DFT results

At the r²SCAN+U level, LiMnOF in #156 shows a cell volume V of 48.96 Å³ and a number of formula units Z of 1.

At the r²SCAN+D3(BJ)-ATM level, AlGaSe2Te in #160 shows a cell volume V (hexagonal axes) of 354.5 Å³ and a number of atoms in the cell of 15.

At the PET-OMAD-S (machine-learned potential) level, Ta3MoN4 in P-6m2 shows a cell volume V of 83.61 Å³, a number of formula units Z of 1 and a volume per atom of 10.45 Å³.

According to SevenNet-l3i5 (machine-learned potential), BaAl2 in #227 has a cell volume V (Z = 8) of 628.6 Å³ and a volume per atom of 26.19 Å³.

According to r²SCAN+U, MgCrW2O8 in #65 has a cell volume V (Z = 2) of 259.0 Å³ and a volume per atom of 10.79 Å³.

According to r²SCAN, Ca4RhAu15Pb4 in #160 has a cell volume V (hexagonal axes) of 1507 Å³ and a number of formula units Z of 3.

According to r²SCAN, BeSnAsP in #9 has a cell volume V of 336.3 Å³ and a number of formula units Z of 4.

According to BEEF-vdW, Cs2KWBrCl5 in I4mm has a cell volume V (Z = 2) of 685.0 Å³.

According to GGA-PBEsol, Co6Mg3Al2Si in Immm has a cell volume V of 282.4 Å³, a number of formula units Z of 2 and a volume per atom of 11.77 Å³.

At the r²SCAN level, Hf5VNb2Co4 in #139 (remark: doubtful) shows a cell volume V of 401.7 Å³ and a number of formula units Z of 2.

According to r²SCAN, CaSi2 in I41/amd has a cell volume V (12 atoms) of 245.4 Å³.

According to r²SCAN+rVV10, YRuGaSb3 in I4/mmm has a cell volume V (Z = 4) of 548.9 Å³.

According to LDA, dibasic lead sulfate (Pb3SO6) in #11 has a cell volume V (Z = 2) of 306.6 Å³.

According to rev-vdW-DF2, TaNbSi4 in P4/mmm has a cell volume V (6 atoms) of 88.41 Å³ and a volume per atom of 14.73 Å³.

At the r²SCAN+rVV10 level, BeCdSn2P4 in I-4 shows a cell volume V (16 atoms) of 357.0 Å³.

At the EAM (force field) level, Fe3Pt5CoNi in #6 shows a cell volume V of 128.0 Å³ and a number of atoms in the cell of 10.